Simulation summary

Within DFT (r2SCAN), monoclinic TlPd₂F₈ (#15) is found to have a Tl 6s orbital occupancy per atom of 0.7, a mean energy of the filled thallium 6s states measured from the Fermi level of -6.93 eV, a Tl 6p orbital occupancy per atom of 0.5, a mean energy of the filled thallium 6p states measured from the Fermi level of -5.09 eV, a Pd 4d orbital occupancy per atom of 8.1 and a mean energy of the filled palladium 4d states measured from the Fermi level of -3.21 eV.
tetragonal Mg₈Sn (#139) was studied in DFT (r2SCAN), where its Sn 5s orbital occupancy per atom equals 1.8, its mean energy of the filled tin 5s states measured from the Fermi level equals -7.61 eV, its Sn 5p orbital occupancy per atom equals 4.2 and its mean energy of the filled tin 5p states measured from the Fermi level equals -2.90 eV.
Within DFT (r2SCAN), trigonal Pt₂AuZn₇ (#156) is found to have a Pt 5d orbital occupancy per atom of 9.4, a mean energy of the filled platinum 5d states measured from the Fermi level of -3.44 eV, an Au 5d orbital occupancy per atom of 9.8, a mean energy of the filled gold 5d states measured from the Fermi level of -5.33 eV, a Zn 3d orbital occupancy per atom of 10 and a mean energy of the filled zinc 3d states measured from the Fermi level of -7.46 eV.
triclinic (C₆H₁₀N₂)Cl₂ (#2) was studied in r²SCAN+rVV10, where its Cl 3p orbital occupancy per atom equals 5.7 and its VBM-referenced center of mass of the occupied Cl 3p partial DOS equals -0.86 eV.
monoclinic terbium sesquioxide was studied in DFT (r2SCAN), where its Tb 5d orbital occupancy per atom equals 1.2, its VBM-referenced center of mass of the occupied Tb 5d partial DOS equals -2.12 eV, its O 2p orbital occupancy per atom equals 4.9 and its VBM-referenced center of mass of the occupied O 2p partial DOS equals -1.50 eV.
orthorhombic Hf₄BN₂ (#63) was studied in DFT (r2SCAN), where its Hf 5d orbital occupancy per atom equals 2.7, its mean energy of the filled hafnium 5d states measured from the Fermi level equals -3.00 eV, its B 2p orbital occupancy per atom equals 2.6, its mean energy of the filled boron 2p states measured from the Fermi level equals -2.54 eV, its N 2p orbital occupancy per atom equals 4.1 and its mean energy of the filled nitrogen 2p states measured from the Fermi level equals -5.38 eV.
Within DFT (r2SCAN), trigonal Ba₃Pd₄Zn₂In₂ (#164) is found to have an In 5s orbital occupancy per atom of 1.4, a mean energy of the filled indium 5s states measured from the Fermi level of -5.27 eV, an In 5p orbital occupancy per atom of 1.9 and a mean energy of the filled indium 5p states measured from the Fermi level of -2.70 eV.
hexagonal La₄MgSi₃O₁₃ (#173) was studied in DFT (r2SCAN), where its La 5d orbital occupancy per atom equals 1.1, its VBM-referenced center of mass of the occupied La 5d partial DOS equals -2.34 eV, its La 4f orbital occupancy per atom equals 0.2, its VBM-referenced center of mass of the occupied La 4f partial DOS equals -1.35 eV, its Si 3p orbital occupancy per atom equals 0.8 and its VBM-referenced center of mass of the occupied Si 3p partial DOS equals -3.69 eV.
Within r²SCAN+rVV10, C10H12CdN10O4S2 (P21/c) is found to have a Cd 4d orbital occupancy per atom of 10, a VBM-referenced center of mass of the occupied Cd 4d partial DOS of -6.78 eV, a C 2p orbital occupancy per atom of 2.4, a VBM-referenced center of mass of the occupied C 2p partial DOS of -5.42 eV, an O 2p orbital occupancy per atom of 4.6 and a VBM-referenced center of mass of the occupied O 2p partial DOS of -4.47 eV.
monoclinic Sr₃CaNb₂O₉ (#14) was studied in DFT (r2SCAN), where its Nb 4d orbital occupancy per atom equals 2.6, its VBM-referenced center of mass of the occupied Nb 4d partial DOS equals -3.15 eV, its O 2p orbital occupancy per atom equals 5.1 and its VBM-referenced center of mass of the occupied O 2p partial DOS equals -1.64 eV.
Within r²SCAN+U, rhombohedral FeVF₆ (#148) is found to have a Fe 3d orbital occupancy per atom of 5.5, a VBM-referenced center of mass of the occupied Fe 3d partial DOS of -7.27 eV, a V 3d orbital occupancy per atom of 2.9, a VBM-referenced center of mass of the occupied V 3d partial DOS of -2.36 eV, a F 2p orbital occupancy per atom of 5.6 and a VBM-referenced center of mass of the occupied F 2p partial DOS of -4.72 eV.
double perovskite lanthanum zinc titanate was studied in DFT (r2SCAN), where its Ti 3d orbital occupancy per atom equals 1.9, its VBM-referenced center of mass of the occupied Ti 3d partial DOS equals -3.11 eV, its O 2p orbital occupancy per atom equals 4.9 and its VBM-referenced center of mass of the occupied O 2p partial DOS equals -2.19 eV.
Within DFT (r2SCAN), BaNd2BeO5 (P21/c) is found to have a Ba 5p orbital occupancy per atom of 5.8, a VBM-referenced center of mass of the occupied Ba 5p partial DOS of -10.63 eV, a Nd 5d orbital occupancy per atom of 1.3, a VBM-referenced center of mass of the occupied Nd 5d partial DOS of -2.23 eV, an O 2p orbital occupancy per atom of 5.0 and a VBM-referenced center of mass of the occupied O 2p partial DOS of -1.66 eV.
Within r²SCAN+U, cubic CaMn₃Ga₄O₁₂ (#204) is found to have a Mn 3d orbital occupancy per atom of 4.9, a mean energy of the filled manganese 3d states measured from the Fermi level of -3.26 eV, a Ga 4s orbital occupancy per atom of 0.5, a mean energy of the filled gallium 4s states measured from the Fermi level of -6.05 eV, a Ga 4p orbital occupancy per atom of 0.7 and a mean energy of the filled gallium 4p states measured from the Fermi level of -3.91 eV.
rhombohedral TaNbC₂ (#166) was studied in DFT (r2SCAN), where its Ta 5d orbital occupancy per atom equals 3.6, its Nb 4d orbital occupancy per atom equals 3.9, its C 2p orbital occupancy per atom equals 3.3 and its mean energy of the filled carbon 2p states measured from the Fermi level equals -4.77 eV.
monoclinic stannous phosphate (#14) was studied in DFT (r2SCAN), where its O 2p orbital occupancy per atom equals 5.0 and its VBM-referenced center of mass of the occupied O 2p partial DOS equals -3.75 eV.
Within DFT (r2SCAN), orthorhombic Mg₅Rh₆Al (#71) is found to have a Rh 4d orbital occupancy per atom of 8.8, a mean energy of the filled rhodium 4d states measured from the Fermi level of -1.89 eV, an Al 3p orbital occupancy per atom of 2.3 and a mean energy of the filled aluminum 3p states measured from the Fermi level of -3.33 eV.
Within DFT (r2SCAN), Ni8Rh (I4/mmm) is found to have a Ni 3d orbital occupancy per atom of 8.8, a mean energy of the filled nickel 3d states measured from the Fermi level of -2.40 eV, a Rh 4d orbital occupancy per atom of 8.4 and a mean energy of the filled rhodium 4d states measured from the Fermi level of -3.30 eV.
monoclinic SrIn₂F₆ (#15) was studied in DFT (r2SCAN), where its In 5s orbital occupancy per atom equals 0.8, its VBM-referenced center of mass of the occupied In 5s partial DOS equals -3.63 eV, its In 5p orbital occupancy per atom equals 0.8, its VBM-referenced center of mass of the occupied In 5p partial DOS equals -2.99 eV, its F 2p orbital occupancy per atom equals 5.6 and its VBM-referenced center of mass of the occupied F 2p partial DOS equals -3.41 eV.
tetragonal SrMgIn₂Ga (#119) was studied in DFT (r2SCAN), where its In 5s orbital occupancy per atom equals 1.2, its mean energy of the filled indium 5s states measured from the Fermi level equals -6.01 eV, its In 5p orbital occupancy per atom equals 2.8, its mean energy of the filled indium 5p states measured from the Fermi level equals -2.40 eV, its Ga 4s orbital occupancy per atom equals 1.2 and its mean energy of the filled gallium 4s states measured from the Fermi level equals -6.46 eV.
Within r²SCAN+rVV10, rhombohedral Cs₃CaIn₃I₈ (#166) is found to have a Cs 5p orbital occupancy per atom of 6.0, a VBM-referenced center of mass of the occupied Cs 5p partial DOS of -8.14 eV, an In 5s orbital occupancy per atom of 2.0, a VBM-referenced center of mass of the occupied In 5s partial DOS of -2.54 eV, an In 5p orbital occupancy per atom of 0.9 and an I 5p orbital occupancy per atom of 5.5.
Within DFT (r2SCAN), monoclinic Rb₂TiSi₆O₁₅ (#9) is found to have a Rb 4p orbital occupancy per atom of 6.0, a VBM-referenced center of mass of the occupied Rb 4p partial DOS of -8.48 eV, a Ti 3d orbital occupancy per atom of 1.9, a VBM-referenced center of mass of the occupied Ti 3d partial DOS of -3.02 eV, a Si 3p orbital occupancy per atom of 0.9 and a VBM-referenced center of mass of the occupied Si 3p partial DOS of -4.73 eV.
monoclinic BaPu(PO₄)₂ (#12) was studied in r²SCAN+U, where its Ba 5p orbital occupancy per atom equals 6.0, its VBM-referenced center of mass of the occupied Ba 5p partial DOS equals -10.31 eV, its Pu 6d orbital occupancy per atom equals 1.3, its VBM-referenced center of mass of the occupied Pu 6d partial DOS equals -4.10 eV, its Pu 5f orbital occupancy per atom equals 4.7 and its VBM-referenced center of mass of the occupied Pu 5f partial DOS equals -1.46 eV.
Within r²SCAN+rVV10, monoclinic Ba₃Te₂Br (#12) is found to have a Br 4p orbital occupancy per atom of 5.8 and a mean energy of the filled bromine 4p states measured from the Fermi level of -6.16 eV.
Within DFT (r2SCAN), ZrPtZn11 (C2/m) is found to have a Zr 4d orbital occupancy per atom of 3.8, a mean energy of the filled zirconium 4d states measured from the Fermi level of -1.81 eV, a Pt 5d orbital occupancy per atom of 9.3, a mean energy of the filled platinum 5d states measured from the Fermi level of -3.85 eV, a Zn 3d orbital occupancy per atom of 10 and a mean energy of the filled zinc 3d states measured from the Fermi level of -7.74 eV.
Within DFT (r2SCAN), monoclinic KEuW₂O₈ (#15) is found to have a K 3p orbital occupancy per atom of 6.0, a VBM-referenced center of mass of the occupied K 3p partial DOS of -11.31 eV, a Eu 5d orbital occupancy per atom of 1.1, a VBM-referenced center of mass of the occupied Eu 5d partial DOS of -2.91 eV, a Eu 4f orbital occupancy per atom of 6.1 and a VBM-referenced center of mass of the occupied Eu 4f partial DOS of -0.82 eV.
Within DFT (r2SCAN), tetragonal VPd₅Au₄ (#123) is found to have a V 3d orbital occupancy per atom of 3.7, a mean energy of the filled vanadium 3d states measured from the Fermi level of -1.77 eV, a Pd 4d orbital occupancy per atom of 9.4, a mean energy of the filled palladium 4d states measured from the Fermi level of -2.50 eV, an Au 5d orbital occupancy per atom of 9.7 and a mean energy of the filled gold 5d states measured from the Fermi level of -4.12 eV.
Within DFT (r2SCAN), tetragonal Hf₂Al (#140) is found to have a Hf 5d orbital occupancy per atom of 3.0, a mean energy of the filled hafnium 5d states measured from the Fermi level of -1.19 eV, an Al 3p orbital occupancy per atom of 2.5 and a mean energy of the filled aluminum 3p states measured from the Fermi level of -2.31 eV.
Mo3PdPtN (P213) was studied in DFT (r2SCAN), where its N 2p orbital occupancy per atom equals 4.0 and its mean energy of the filled nitrogen 2p states measured from the Fermi level equals -6.10 eV.
Within DFT (r2SCAN), orthorhombic Sc₃GeTe₂ (#70) is found to have a Sc 3d orbital occupancy per atom of 1.8, a mean energy of the filled scandium 3d states measured from the Fermi level of -2.68 eV, a Ge 4s orbital occupancy per atom of 1.5, a mean energy of the filled germanium 4s states measured from the Fermi level of -8.76 eV, a Ge 4p orbital occupancy per atom of 3.5 and a mean energy of the filled germanium 4p states measured from the Fermi level of -2.26 eV.
Within DFT (r2SCAN), orthorhombic Y₂RuPtAl₄ (#38) is found to have an Y 4d orbital occupancy per atom of 2.0, a mean energy of the filled yttrium 4d states measured from the Fermi level of -2.41 eV, a Ru 4d orbital occupancy per atom of 7.7, a mean energy of the filled ruthenium 4d states measured from the Fermi level of -2.12 eV, a Pt 5d orbital occupancy per atom of 9.0 and a mean energy of the filled platinum 5d states measured from the Fermi level of -4.20 eV.
Within DFT (r2SCAN), hexagonal Hf₃NiAl₃Si₂ (#189) is found to have a Hf 5d orbital occupancy per atom of 3.3, a mean energy of the filled hafnium 5d states measured from the Fermi level of -2.73 eV, a Ni 3d orbital occupancy per atom of 8.9, a mean energy of the filled nickel 3d states measured from the Fermi level of -2.63 eV, an Al 3p orbital occupancy per atom of 2.3 and a mean energy of the filled aluminum 3p states measured from the Fermi level of -4.14 eV.